Computed values

formula & symmetry & system & theory & maximum S²σ/τ at 300 K [×10¹⁰ W/(m K² s)] & maximum S²σ/τ at 600 K [×10¹⁰ W/(m K² s)] & maximum S²σ/τ at 900 K [×10¹⁰ W/(m K² s)] \\
\hline
Bi$_{2}$O$_{3}$ & P6$_{3}$mc, #186 & p-type conduction & HSE06 + SOC & 14 & 21 & 27 \\
olivine-type CaYGaO$_{4}$ & - & electron carriers & r2SCAN + SOC & 2.8 & 7.7 & 14 \\
TiAl3-type NbGa$_{3}$ & - & electron carriers & HSE06 + SOC & 0.45 & 0.18 & 0.96 \\
half-Heusler MgCuSb & F-43m & holes & HSE06 + SOC & 1.1 & 4.9 & 11 \\